First-principles data

We ran r2SCAN+rVV10 on Ge2WO6 (No. 65) and found that its unit cell volume is 358.9 Å³ and its number of formula units Z is 4. We ran r2SCAN on CrScO4 (No. 141) and found that its unit cell volume is 277.9 Å³, its number of atoms in the cell is 24 and its volume per atom is 11.58 Å³. We ran PET-OMAD-S (machine-learned potential) on InAl2SbAs2 (Imm2) and found that its unit cell volume is 317.8 Å³ and its number of formula units Z is 2. When NbPC (R-3m) is calculated with rev-vdW-DF2, the unit cell volume (hexagonal axes) is 235.5 Å³ and the number of atoms in the cell is 18. When B2 ScRh (Pm-3m) is calculated with MACE-MPA-0 (a learned potential that was trained on PBE), at its own relaxed structure and not DFT's, the unit cell volume is 33.54 Å³ and the number of atoms in the cell is 2. When RhY4Te3 (No. 13) is calculated with r2SCAN+rVV10, the unit cell volume (16 atoms) is 453.1 Å³. When ZB InP is calculated with PBE, the unit cell volume (Z = 4) is 210.3 Å³. We ran Tersoff (force field) on Ge (I4/mmm) and found that its unit cell volume (8 atoms) is 193.3 Å³. When TiGeO4 (No. 31) is calculated with PBE, the unit cell volume (12 atoms) is 122.8 Å³ and the volume per atom is 10.23 Å³. We ran SevenNet-l3i5 (machine-learned potential) on Cu2Mg2Ba3As4 (No. 164) and found that its unit cell volume (11 atoms) is 292.0 Å³. We ran PET-MAD-S 1.6 (machine-learned potential) on Pb6S3Se2Te (P4/mmm) and found that its unit cell volume is 350.3 Å³, its number of atoms in the cell is 12 and its volume per atom is 29.19 Å³. When hexagonal close-packed Re is calculated with r2SCAN, the unit cell volume (2 atoms) is 29.41 Å³. When Ti5Fe (P4/mmm) is calculated with r2SCAN, the unit cell volume is 94.36 Å³ and the number of formula units Z is 1. We ran MACE-MPA-0 (machine-learned potential) on Sn2ZnMgO6 (No. 146) and found that its unit cell volume (hexagonal axes, 30 atoms) is 353.9 Å³. We ran r2SCANh on Al7GaIn24N32 (No. 1) and found that its unit cell volume is 901.8 Å³ and its number of atoms in the cell is 64. We ran r2SCAN+rVV10 on TaHgSeS (No. 7) and found that its unit cell volume (Z = 2) is 182.2 Å³. When VBiO4 (No. 65) is calculated with PBE, the unit cell volume (12 atoms) is 157.6 Å³. When cubic SrTiO3 (Pm-3m) is calculated with optB88-vdW, the unit cell volume (5 atoms) is 60.47 Å³. We ran PBE on AlNi6Ta (No. 194) and found that its unit cell volume (16 atoms) is 188.0 Å³ and its volume per atom is 11.75 Å³. We ran PBEsol+D3(BJ) on Ga4PBi2Sb (No. 111) and found that its unit cell volume is 214.8 Å³ and its number of formula units Z is 1. When Ge6Se5Te (No. 12) is calculated with BLYP, the unit cell volume (24 atoms) is 627.4 Å³. We ran BEEF-vdW on bixbyite-type Tm2S3 and found that its unit cell volume (Z = 16) is 1993 Å³. We ran PBEsol on ReTc3 (Pm-3n) and found that its unit cell volume (8 atoms) is 115.0 Å³. We ran PET-OMAD-S (machine-learned potential) on VWN2 (No. 187) and found that its unit cell volume (Z = 1) is 37.19 Å³.